Within DFT-r2SCAN, Li6SbAs (space group I4_1/amd) is found to have a bulk modulus B_0 of 36 GPa.

Rb2YPuS4 (space group P2/m) was studied in r2SCAN+rVV10, where its formation energy relative to the convex hull equals 2 meV per atom, its E_coh equals 4.82 eV per atom, its crystal density equals 4.74 g/cm^3 and its energy of formation including the spin-orbit interaction equals -2.057 eV per atom.

Ti2Ni2GeSb (space group I-42d) (at T = 300 K) was studied in DFT-r2SCAN, where its 100 × F_cubic/F_harmonic at classical thermal displacements equals 15, its four-phonon scattering as a percentage of all scattering of heat-carrying phonons equals 3 and its percentage contribution of tunneling to thermal conductivity equals 3.

Within DFT-r2SCAN, LaMg2NiAl (space group P4/mmm) is found to have a shear modulus of 44.5 GPa, a Young's modulus of elasticity of 108 GPa, a Poisson coefficient of 0.21, a crystal density of 4.22 g/cm^3, a B of 62.1 GPa and a universal anisotropy index A^U of 0.92.

Within DFT-HSE06, a random alloy of Y0.208Lu1.792O3 (space group Ia-3) is found to have a theoretical E_g (with SOC) of 5.18 eV, a theoretical bowing parameter b of the energy gap of 0.15 eV and an optical bowing coefficient including spin–orbit interaction of 0.33 eV.

Within r2SCAN+rVV10, Cmcm HfSi2(010) with a Fm-3m YB12(110) overlayer, coincidence cell 4 is found to have a work of separation of 3.31 J m-2, a shortest film–substrate distance of 2.24 Å and a work function difference (film minus the substrate) of 1.05 eV.

Silicon-site phosphorus in BaSi2O2N2 (space group Pbcn) (in the growth regime where the defect forms most readily) was studied in r2SCAN with HSE06 band edges, where its formation energy at the VBM for charge state +1 equals -2.45 eV, its formation energy at the VBM for charge state 0 equals 1.96 eV and its formation energy at the VBM for charge state -1 equals 6.93 eV.

YCuHfS4 (space group Imma) was studied in DFT-r2SCAN, where its average volume per atom equals 21.5 Å3/atom.